Computed values

With r²SCAN, we obtain for S_i in V3B2 (P4/mbm, No. 127) (remark: with one B atom pushed out of its site, with the framework broken) a binding energy of a single interstitial S atom of -3.19 eV.